r2SCAN with HSE06 band edges run on triclinic Sr2BiV3O11 (P-1, #2), H interstitial defect finished: PL FWHM (300 K, hole capture, initial charge 0) = 0.74 eV
r2SCAN with HSE06 band edges run on cubic Ba2TiSnO6 (Fm-3m, #225), K-for-Ba substitution (remark: further charges may be stable) finished: emission linewidth at room temperature for electron capture by the 0 charge state = 0.55 eV
r2SCAN with HSE06 band edges run on orthorhombic CdBeSe2 (Pna21, #33), Li-for-Be substitution (remark: further charges may be stable) finished: emission linewidth at room temperature for electron capture by the 0 charge state = 0.39 eV
r2SCAN with HSE06 band edges run on orthorhombic Ca2VO4Cl (Pbcm, #57), La-for-Ca substitution, site 4d at 0.36 0.53 0.25 (remark: further charges may be stable) finished: PL FWHM (300 K, hole capture, initial charge 0) = 0.58 eV
r2SCAN+rVV10 with HSE06 band edges run on TlCuThSe3 (Cmcm), F on Se's site, site 8f at 0 0.37 0.57 finished: PL FWHM (300 K, hole capture, initial charge -1) = 0.41 eV
HSE06 hybrid DFT run on cubic In2O3, Fe-for-In substitution, site 8a at 0 0 0 (remark: further charges may be stable) finished: emission linewidth at room temperature for electron capture by the +1 charge state = 0.66 eV
HSE06 hybrid DFT run on wurtzite AlN (P63mc, #186), Cr interstitial defect finished: PL FWHM (300 K, hole capture, initial charge +1) = 0.61 eV
r2SCAN with HSE06 band edges run on trigonal Ba3P6O6N8 (P-3, #147), S-for-N substitution, site 6g at 0.02 0.33 0.4 finished: PL FWHM (300 K, hole capture, initial charge -1) = 0.78 eV
r2SCAN with HSE06 band edges run on monoclinic Sr2V2O7 (C2/m, #12), Eu-for-Sr substitution finished: PL FWHM (300 K, hole capture, initial charge 0) = 0.49 eV
r2SCAN with HSE06 band edges run on delafossite CuRhO2 (R-3m), O vacancy (remark: further charges may be stable) finished: PL FWHM (300 K, hole capture, initial charge -1) = 0.22 eV
r2SCAN with HSE06 band edges run on double perovskite La2MgGeO6, La monovacancy finished: emission linewidth at room temperature for electron capture by the -2 charge state = 0.68 eV
r2SCAN with HSE06 band edges run on monoclinic Y4Al2O9 (P21/c, #14), Al monovacancy, site 4e at 0.09 0.68 0.38 finished: emission linewidth at room temperature for electron capture by the -2 charge state = 0.75 eV
r2SCAN with HSE06 band edges run on Na5Pr4Si4O16F (I-4), Na vacancy, site 2a at 0 0 0 (remark: further charges may be stable) finished: emission linewidth at room temperature for electron capture by the 0 charge state = 0.75 eV
r2SCAN+rVV10 with HSE06 band edges run on Cs2Ac2ZrSe6 (C2/m), Ac on Cs's site (remark: further charges may be stable) finished: PL FWHM (300 K, hole capture, initial charge +1) = 0.37 eV
r2SCAN with HSE06 band edges run on defect chalcopyrite ZnGa2S4, F-for-S substitution finished: PL FWHM (300 K, hole capture, initial charge -1) = 0.62 eV
r2SCAN with HSE06 band edges run on orthorhombic Ba2InGaO5 (Imma, #74), Ga-on-In antisite finished: emission linewidth at room temperature for electron capture by the +1 charge state = 0.61 eV